Calculated properties

Compound & Symmetry & System & Functional & Remark & Result \\
\hline
AlRb6Sb3 & P21/m, no. 11 & mobile holes (h⁺) & r2SCAN + SOC & The undoped crystal's own electrons and holes change the coefficient by 10 μV/K or more up to 10¹⁸ per cm³ at 600 K and up to 10¹⁹ at 900 K, and the second set's often at heavier doping and lower temperature too. Those values, of which some even have their sign reversed, hang on the gap, and on giving electrons and holes the same relaxation time. r2SCAN usually makes a gap too narrow. HSE06 gives these bands a gap of 0.89 eV & S at carrier concentration 1e+18 cm⁻³ and T = 600 K 610 μV/K; S at carrier concentration 1e+19 cm⁻³ and T = 600 K 426 μV/K; S at carrier concentration 1e+20 cm⁻³ and T = 600 K 230 μV/K; S at carrier concentration 1e+21 cm⁻³ and T = 600 K 46 μV/K \\
Li3BO3 & P21/c & at 300 K & DFT-r2SCAN & - & upper cut-off frequency enclosing 50% of the integrated spectral thermal conductivity κ(ω) 86 1/cm; upper cut-off frequency enclosing 90% of the integrated spectral thermal conductivity κ(ω) 219 1/cm \\
RhTi2C (11-20) & R-3m, no. 166 & film 5.9 angstroms in thickness & r2SCAN+SOC & doubtful: it includes the strain energy of another functional's geometry & surface energy per unit area 2.42 J m-2 \\
NiIn2Se4 & P1 & - & r2SCAN+rVV10 & - & conduction-band density-of-states effective mass 1.4 m₀; 300 K effective density of conduction-band states NC 4.2e+19 cm^-3; energy separation to the next conduction band of the same spin 0.20 eV; hole effective mass mp* 0.45 m₀; density-of-states mass md* for holes 0.88 m₀; Nv at 300 K 2.1e+19 cm^-3 \\